Simulation summary

DFT (r2SCAN) run on YGa3O6 (P2/c) finished: volume of the unit cell = 448.0 Å³, number of atoms in the cell = 40